Q: What does DFT (r2SCAN) give for Mn2AlSn3Si3 (Cmmm)?
A: The formation energy from the elements is -0.08 eV per atom.

Task: estimate the OFR2 result for GeO4Zr (I-4m2, #119).
Answer: formation energy from the elements -2.51 eV per atom

Task: estimate the HSE06, corrected for spin-orbit coupling result for Ba2GdInTe5 (Cmc21, #36).
Answer: formation energy from the elements -1.52 eV per atom

Q: What does rev-vdW-DF2 give for Fe4PdZr (F-43m, #216)?
A: The formation energy from the elements is -0.23 eV per atom.

Task: estimate the RPA@r2SCAN result for BiNaS2 (R3m, #160) (remark: doubtful: it includes the strain energy of another functional's geometry).
Answer: formation energy from the elements -0.91 eV per atom

Task: estimate the HSEsol result for BaGa4Se7 (Pc, #7).
Answer: formation energy from the elements -1.02 eV per atom

Q: What does MACE-MPA-0 (machine-learned potential) give for SeSnTeZn (Amm2, #38) (remark: doubtful: it includes the strain energy of another functional's geometry)?
A: The formation energy from the elements is -0.13 eV per atom.

Q: What does DFT (r2SCAN) give for H6LaNaRu (F-43m, #216)?
A: The formation energy from the elements is -0.60 eV per atom.

Q: What does r2SCAN+rVV10 give for Pb2Zr3S8 (C2/m)?
A: The formation energy from the elements is -1.43 eV per atom.

Task: estimate the vdW-DF2 result for MnFe2Si3 (Cmmm) (remark: doubtful: it includes the strain energy of another functional's geometry).
Answer: formation energy from the elements 0.02 eV per atom

Task: estimate the DFT (r2SCAN) result for Sr3PtN2S2 (Pm).
Answer: formation energy from the elements -1.47 eV per atom

Task: estimate the optPBE-vdW result for Ag2Co2CuIr (C2/m, #12) (remark: doubtful: it includes the strain energy of another functional's geometry).
Answer: formation energy from the elements 0.35 eV per atom

Q: What does DFT (r2SCAN) give for BaCu2MgSi2 (P-3m1, #164)?
A: The formation energy from the elements is -0.29 eV per atom.

Task: estimate the hybrid DFT (HSE06) result for ordered Cd0.4Zn0.6S0.2Se0.8 (C2, #5).
Answer: formation energy from the elements -0.83 eV per atom

Q: What does rev-vdW-DF2 give for Nb2Se9 (C2/c)?
A: The formation energy from the elements is -0.50 eV per atom.

Task: estimate the LAK result for Al3InS4Se2 (Cm) (remark: doubtful: it includes the strain energy of another functional's geometry).
Answer: formation energy from the elements -1.08 eV per atom

Task: estimate the DFT (r2SCAN) result for Mn3P2 (P-4m2, #115).
Answer: formation energy from the elements -0.58 eV per atom

Task: estimate the r2SCAN+rVV10 result for PtRhTe3 (P63mc, #186).
Answer: formation energy from the elements -0.36 eV per atom

Q: What does PET-MAD-S 1.6 (machine-learned potential) give for NaMg4As3 (R-3m)?
A: The formation energy from the elements is -0.79 eV per atom.

Q: What does r2SCAN+rVV10 give for Al4As4CdS (R3m, #160)?
A: The formation energy from the elements is -0.66 eV per atom.

Task: estimate the r2SCAN+rVV10 result for BaO4Sb2 (C2/m, #12).
Answer: formation energy from the elements -2.02 eV per atom

Task: estimate the DFT (LDA) result for CaIrAl3 (I4mm).
Answer: formation energy from the elements -0.54 eV per atom

Q: What does DFT (r2SCAN) give for GePtZr (F-43m, #216)?
A: The formation energy from the elements is -1.12 eV per atom.

Q: What does DFT (r2SCAN) give for Y2PtCu3Al4 (P-4m2)?
A: The formation energy from the elements is -0.63 eV per atom.